| crystal | space group | method | result |
|---|---|---|---|
| Pt4Ag3 | I4/mmm, No. 139 | GGA-PBEsol | density 16.76 g/cm³; mean distance to the nearest neighbour 2.763 Å; lattice constant a 2.763 Å; lattice constant c 28.65 Å; mean distance from the Pt site to its 12 nearest neighbours 2.792 Å |
| Ir3Ge4 | C2/m, No. 12 | r²SCAN | density 11.72 g/cm³; energy above competing phases 53 meV/atom; cohesive energy 5.56 eV/atom; states at Fermi level 0.43 per eV per atom |